At the DFT-r2SCAN level, monoclinic titanium tin vanadium sulfide TiSn₂V₂S₆ (C2/m, #12) (remark: metallic, and in good metals electrons carry most of the heat) shows a bulk/shear modulus ratio of 1.86, a P-wave velocity VP of 4.81 km s⁻¹, a transverse elastic wave velocity vt of 2.69 km s⁻¹, an average acoustic velocity of 2.99 km s⁻¹, a Debye temp. of 323 K and a minimal lattice thermal conductivity (k_min) of 0.74 W m-1 K-1.
According to r2SCAN+rVV10, CsLiSnSe2 (C2/m) has a conduction-band density-of-states effective mass of 0.40 m_0, an effective density of states in the conduction band at 300 K of 6.3e+18 per cm³, a spacing of the two lowest CBs of 0.61 eV, a hole mass of 1.5 m_0, a hole DOS mass mdh of 2.5 m_0 and an effective valence band density of states (300 K) of 1e+20 per cm³.
At the r2SCAN+U level, tetragonal thallium copper nickel fluoride Tl₂CuNiF₆ (P4/mmm, #123) shows a magnetic moment per atom of 0.00 μB per atom.
At the DFT-HSE06 level, triclinic Y(SeO₃)F (P1̄, #2) shows a calculated direct gap Eg^dir of 5.77 eV and a calculated band-gap energy (incl. SOC) of 5.69 eV.
According to DFT-r2SCAN, monoclinic yttrium copper silicide YCuSi₃ (P2/m, #10) has an unscreened free-electron (Drude) plasma energy of 3.21 eV, a lowest unscreened intraband plasma energy over electric-field directions of 2.00 eV, a lowest plasmon frequency of 16.71 eV, an opaque-surface solar absorptance α_sol of 43 %, a visible light transmittance of a 10 nm film of 19 % and a hyperbolic bandwidth of 0.00 eV.
According to DFT-r2SCAN, cubic thulium rhodium carbide TmRh₃C (Pm3̄m, #221) has a wavelength at the reflectance minimum of 740 nm and a R_min at the reflectivity dip of 48 %.
According to DFT-r2SCAN, hexagonal Mg₃PdPt₂In₃ intermetallic (P6̄2m, #189) has a mean atomic volume of 18.7 Å³ per atom.
According to DFT-r2SCAN, tetragonal Fe₅Pt₄Ni intermetallic (P4/mmm, #123) has a c13 of 162.0 GPa, a c33 of 309.9 GPa, a c44 of 100.7 GPa, a maximum spin magnetic moment on a single atom of 3.264 μB, a Poisson's ratio (Hill) of 0.322 and a polycrystalline P-wave velocity of 4.888 km s⁻¹.
At the r2SCAN+rVV10 with HSE06 band edges level, TiN (100) (Fm3̄m) on a FeSi (100) (P2₁3) substrate (remark: this method failed a lab check: a barrier's change between two metals on one substrate) shows an n-SBH of 0.801 eV and a p-SBH of 0.655 eV.
At the WC level, the orthorhombic Y₂Se₂Te(010) surface (Immm, #71) (8.4 Å film) shows a surface electron affinity (EA) of 3.75 eV.
At the DFT-r2SCAN level, the tetragonal strontium iridium aluminum silicide Sr₂Ir₄AlSi₃(101) surface (P4̄m2, #115) (outermost layer IrAl, subsurface IrSi) shows a workfunction of 4.75 eV.
At the DFT-r2SCAN level, tetragonal hafnium zirconium phosphide Hf₂ZrP₂ (P4/mbm, #127) shows a density of states at the Fermi level with spin-orbit coupling of 0.35 per eV per atom and a cohesive energy Ec including the spin-orbit interaction of 6.10 eV/atom.